First-principles data

| Compound | Space group | System | Functional | Remark | Theoretical widest gap near the Fermi level [eV] | Theoretical gap between filled and empty levels [eV] | observed |
|---|---|---|---|---|---|---|---|
| Sr4As2Te | Fd-3m | Ba substituting for Sr, 12.5% Ba | DFT-HSE06 | - | 1.850 | 1.850 | - |
| Cs2SeF2Cl4 | I4/mmm | neutral V_Cs center, 36-atom host supercell | r2SCAN+D4 | - | 2.805 | 0.000 | - |
| TiSnO3 | - | two-dimensional structure | HISS | - | 3.740 | 3.740 | - |
| Ra2TeF2 | I4/mmm | - | HSEsol | - | 3.267 | 3.267 | - |
| Zn8S3Se4Te | Pm | - | DFT-PBEsol | - | 0.794 | 0.794 | - |
| Ag3KRb2Sb2 | R-3m | - | r2SCANh | - | 1.945 | 1.945 | - |
| HgZn2STe2 | P3m1 | neutral Hg vacancy, 24-atom cell | DFT-r2SCAN | - | 0.528 | 0.000 | - |
| 3C-SiC | F-43m | Cd substituting for Si, 1 in 27 | DFT-r2SCAN | - | 0.756 | 0.000 | undoped SiC (3C, F-43m): band gap 2.39 eV (298 K) |
| CsICl6 | R-3m | neutral Li_i center, 32-atom host supercell | DFT-PBEsol | doubtful: the cell's symmetry or starting geometry may have kept it from a lower structure | 1.576 | 0.000 | - |
| ZnS (zinc(II) sulfide) | P3m1 | - | SCAN+rVV10 | - | 2.567 | 2.567 | ZnS (phase not stated): band gap 3.8 eV (298 K) |
| Ca3Ga3Si2TaO14 | P321 | F substituting for O (next to 1 Ga and 1 Ta), 1 in 28 | DFT-r2SCAN | - | 4.491 | 0.000 | - |
| ordered CaSe0.25Te0.75 | Cmmm | I_Se center, 1 of 4 replaced | mBJ | - | 2.203 | 0.000 | - |